DFT results

KF·2H₂O (space group Pmc2₁, #26), missing H atom (VH), crystallographic site 2b, atomic coordinates (0.5, 0.27, 0.71) / r²SCAN+rVV10 with HSE06 band edges / (1-/0) thermodynamic transition level above the valence band edge: 3.38 eV / (1-/0) thermodynamic transition level below the conduction band edge: 3.89 eV
Zr2Pt2GaBi (space group I-42d), (001) surface, ending in 2 Pt over Zr2GaBi / r2SCAN / work function Φ: 4.20 eV
Al4(PO4)3(OH)3 (space group C2/c) / r2SCAN / shortest H–O distance: 0.97 Å / shortest P–O distance: 1.50 Å / shortest Al–O distance: 1.79 Å
AgF₂ (space group Cmce, #64) / r²SCAN+rVV10 / average partial charge on silver by Bader partitioning: 1.29 e / average partial charge on fluorine by Bader partitioning: -0.64 e